- NaCaV2O6 in C2/m, #12: DFT (r2SCAN) density 3.24 g/cm³, cohesive energy 5.70 eV atom⁻¹, density of states at the Fermi level 0.15 per eV per atom